First-principles data

[PBE+D3(BJ)] cubic Sn (Fm-3m, No. 225): unit cell volume = 109.4 Å³, number of atoms in the cell = 4
[PBEsol] Al2PAs (R3m): unit cell volume (hexagonal axes) = 519.9 Å³, number of formula units Z = 6
[LDA] cubic Be6CdHgS8 (F-43m, No. 216): unit cell volume = 1039 Å³, number of formula units Z = 4, volume per atom = 16.23 Å³
[SevenNet-0 (machine-learned potential)] tetragonal Na3Cd2Cl7 (I4/mmm, No. 139): unit cell volume = 664.7 Å³, number of formula units Z = 2, volume per atom = 27.69 Å³
[r2SCAN] cubic Na3H2 (Pm-3m, No. 221): unit cell volume (5 atoms) = 98.70 Å³
[SevenNet-0 (machine-learned potential)] rhombohedral LiNiH3 (R-3m, No. 166): unit cell volume (hexagonal axes) = 107.6 Å³, number of formula units Z = 3, volume per atom = 7.170 Å³
[HSE06+D3] CuPI5 (P3): unit cell volume (Z = 6) = 1491 Å³
[r2SCAN] hexagonal Zr5Ti (P-62m, No. 189): unit cell volume (6 atoms) = 134.7 Å³
[TPSS] monoclinic HfZrSiGe (Pm, No. 6): unit cell volume = 141.9 Å³, number of atoms in the cell = 8, volume per atom = 17.74 Å³
[r2SCAN] rhombohedral Sr2La6O9 (R-3m, No. 166): unit cell volume (hexagonal axes) = 965.4 Å³, number of atoms in the cell = 51
[r²SCAN+rVV10] ThPoSe (Pnma): unit cell volume = 350.0 Å³, number of formula units Z = 4, volume per atom = 29.17 Å³
[r²SCAN+U+rVV10] tetragonal CaCu2O4 (I41/amd, No. 141): unit cell volume = 351.7 Å³, number of atoms in the cell = 28, volume per atom = 12.56 Å³
[PBEsol] anti-CdCl2-type Cs2O: unit cell volume (hexagonal axes, Z = 3) = 304.2 Å³, volume per atom = 33.80 Å³
[PET-OMAD-S (machine-learned potential)] TiCuAu (P6/mmm): unit cell volume = 178.7 Å³, number of formula units Z = 4
[r2SCAN] orthorhombic Hf3VSi4 (Pmmm, No. 47): unit cell volume = 130.6 Å³, number of formula units Z = 1
[r2SCAN] orthorhombic BaSi (Cmcm, No. 63): unit cell volume = 253.0 Å³, number of atoms in the cell = 8
[r2SCAN] hexagonal Y3Mg2Cu3 (P63/mcm, No. 193): unit cell volume = 340.3 Å³, number of formula units Z = 2, volume per atom = 21.27 Å³
[r2SCAN] orthorhombic ZnB4Ge (Pmmm, No. 47): unit cell volume = 57.85 Å³, number of formula units Z = 1
[r2SCAN] triclinic Na2BeGeSeS3 (P1, No. 1): unit cell volume = 172.3 Å³, number of atoms in the cell = 8
[r2SCAN] tetragonal YRh2GaGe (P4/nmm, No. 129): unit cell volume (Z = 2) = 175.2 Å³
[r2SCAN] rhombohedral FeCuZn2 (R-3m, No. 166): unit cell volume (hexagonal axes, Z = 3) = 151.7 Å³, volume per atom = 12.64 Å³
[r2SCAN] Ti2V3Si4 (P21/c): unit cell volume = 246.6 Å³, number of atoms in the cell = 18
[MACE-MPA-0 (machine-learned potential)] tetragonal IrIn2 (I4/mcm, No. 140): unit cell volume (12 atoms) = 248.7 Å³
[r2SCAN] tetragonal Mg2SnSiAs4 (I-4, No. 82): unit cell volume = 407.2 Å³, number of formula units Z = 2